## TiTa3C2 (C2/m, monoclinic)
r²SCAN results
unit cell volume: 327.8 Å³
number of atoms in the cell: 24

## MnCoSn (P6_3/mmc, hexagonal)
SevenNet-0 (machine-learned potential) results
unit cell volume: 88.37 Å³
number of formula units Z: 2

## W2SeTe3 (P-3m1)
rVV10 results
cell volume (12 atoms): 302.8 Å³
volume per atom: 25.24 Å³

## Hf2Fe2Zn (Immm, orthorhombic)
SevenNet-l3i5 (machine-learned potential) results
volume of the unit cell (10 atoms): 156.7 Å³

## ZrOsSi (P-62m)
GGA-PBE results
cell volume (Z = 3): 145.0 Å³
volume per atom: 16.11 Å³

## Y2BiTe (R-3m)
r²SCAN results
unit cell volume (hexagonal axes, 12 atoms): 365.8 Å³

## LaAm5N6 (C2/m, monoclinic)
r²SCAN results
unit-cell volume (Z = 2): 385.7 Å³

## Rb2TlCl5 (I4mm, tetragonal)
GGA-PBEsol results
unit cell volume: 532.6 Å³
number of formula units Z: 2

## In7BP6As2 (Pm, monoclinic)
GGA-PBE results
volume of the unit cell (16 atoms): 405.3 Å³
volume per atom: 25.33 Å³

## Cd2Be4S5Se (R3m)
GGA-PBEsol results
cell volume (hexagonal axes): 640.5 Å³
number of formula units Z: 3

## YGe3 (Cmcm, orthorhombic)
r²SCAN results
unit cell volume: 330.7 Å³
number of formula units Z: 4

## CeAgZnAs2 (P3m1)
PET-OMat-S (machine-learned potential) results
unit cell volume: 112.2 Å³
number of atoms in the cell: 5

## NdZnPO (R-3m, rhombohedral)
r²SCAN results
cell volume (hexagonal axes): 426.7 Å³
number of atoms in the cell: 24

## Ge11O16 (P1)
r²SCAN results
volume of the unit cell: 317.5 Å³
number of atoms in the cell: 27

## TiSn2S5Se (P3m1, trigonal)
LDA results
unit cell volume (9 atoms): 189.1 Å³

## Nb3Bi (Pm-3n, cubic)
PET-MAD-S 1.6 (machine-learned potential) results
cell volume V (8 atoms): 153.2 Å³

## Mg2B (P-3m1)
r²SCAN results
unit cell volume (6 atoms): 95.22 Å³
volume per atom: 15.87 Å³

## HfZrZn3 (Cmcm, orthorhombic)
r²SCAN results
unit cell volume: 349.6 Å³
number of atoms in the cell: 20
volume per atom: 17.48 Å³

## Fe5Ni6Sn (C2/m, monoclinic)
MACE-MPA-0 (machine-learned potential) results
unit cell volume: 289.2 Å³
number of atoms in the cell: 24

## Cs2TlBiSb2 (R3m, rhombohedral)
r2SCAN+rVV10 results
unit-cell volume (hexagonal axes, 54 atoms): 2088 Å³

## Mo2CoAs3 (P-6m2, hexagonal)
r2SCAN+rVV10 results
cell volume: 181.8 Å³
number of atoms in the cell: 12

## CaGa2Te4 (Cccm, orthorhombic)
AM05 results
cell volume: 873.3 Å³
number of formula units Z: 4

## Zn2MoO4(SO3) (P2_1, monoclinic)
r²SCAN results
unit cell volume (Z = 2): 289.5 Å³

## MgZnSe2 (Pmn2_1, orthorhombic)
vdW-DF-cx results
cell volume V (8 atoms): 201.2 Å³
volume per atom: 25.15 Å³